DFT results

When Ca₄Cu₃AuGa₂ [#8] is calculated with PET-OMat-S (machine-learned potential), the unit cell volume is 433.0 Å³, the number of atoms in the cell is 20 and the volume per atom is 21.65 Å³.
We ran PBEsol on Sr₂Sn₂AsP [#6] and found that its unit cell volume is 164.6 Å³, its number of formula units Z is 1 and its volume per atom is 27.44 Å³.
When Pd₂Fe₃Co₂ [#44] is calculated with PBEsol, the unit cell volume is 170.9 Å³ and the number of atoms in the cell is 14.
When AlIn₅P₂As₃Sb [#8] is calculated with PBEsol, the unit cell volume (Z = 2) is 653.2 Å³.
When ScNbH₄ [#123] is calculated with r2SCAN, the unit cell volume is 49.86 Å³ and the number of atoms in the cell is 6.
We ran r²SCAN+rVV10 on Cs₂Bi₂ThSe₆ [#162] and found that its unit cell volume (Z = 1) is 401.3 Å³.
When ZrVNbN₃ [#156] is calculated with HSE06, the unit cell volume (Z = 1) is 61.49 Å³.
We ran PBEsol on Sr₄Zr₄O₁₁ [#38] and found that its unit cell volume (Z = 2) is 550.9 Å³.